First-principles data

Crystal, Symmetry, Method, Result
ZrTa2C, P63/mmc, DFT (PBEsol), cell volume V 126.5 Å³; number of atoms in the cell 8
rhombohedral Rb2Sn2O3, R-3m, r2SCAN meta-GGA, unit-cell volume (hexagonal axes) 489.3 Å³; number of atoms in the cell 21